{"formula": "LaVSn3", "sg": "P63/mmc", "xc": "DFT (r2SCAN)", "E_hull [meV per atom]": 33, "cohesive energy of the solid [eV per atom]": 4.14, "D(E_F) [per eV per atom]": 0.06, "unrenormalized Sommerfeld coefficient γ_0 [mJ/(mol K²)]": 0.75, "calculated density [g/cm³]": 7.25, "ΔE_f with SOC [eV per atom]": -0.468}
{"formula": "LaRh2Si2C", "sg": "I4/mmm", "xc": "PBEsol+DMFT", "Sommerfeld coefficient [mJ/(mol K²)]": 6.888}